Computed values

According to DFT-LDA, Be4IrAl [F-43m, #216] has a median energy of optical excitations of 3.624 eV.

At the evGW0@r2SCAN level, Ba2CPNIBr [Cm] (1 + 1 superlattice) shows a median energy of optical excitations of 8.688 eV.